Simulation summary

r2SCAN predicts that ScZrTaO6 (P42nm) has a mean Bader effective charge QB of Sc of 2.15 e, a mean Bader effective charge QB of Zr of 2.71 e, a mean Bader effective charge QB of Ta of 3.06 e and a mean Bader effective charge QB of O of -1.32 e. PET-OMat-S (machine-learned potential) gives Bi2CN2O2 (P-3m1) (-2.4% (10-10) biaxial strain) a ΔE vs. the undeformed cell of 7.726 meV atom⁻¹ and a mean in-plane stress (negative in compression) of -3.367 GPa. B3LYP predicts that PbCl2-type SnCl2 (remark: it relaxed far from the starting structure) has a formation energy per atom of -1.08 eV/atom. In the lab, it shows a formation enthalpy of -325 kJ/mol (298 K). r2SCAN predicts that LiZr8CoPd8Pb8 (P-42m) has an energy above the lowest-energy combination of other phases of 69 meV atom⁻¹ and an electronic density of states at the Fermi level N(EF) of 0.28 per eV per atom. r2SCAN predicts that CeCuSi (P63/mmc) has a mean imaginary part of the interband dielectric function from 800 to 2500 nm of 25. SG4 predicts that LaAgO2 (P2/c) has a cell volume per atom of 17.8 Å3/atom. r2SCAN+rVV10 gives TaTe2(20-1) on InSe(0001) (P-6m2) a closest atomic contact across the interface of 3.71 Å and a dipole potential step across the interface of -0.05 eV. r2SCAN+U gives NbVO4 (Cmm2) a magnetic moment of 0.00 μB per atom.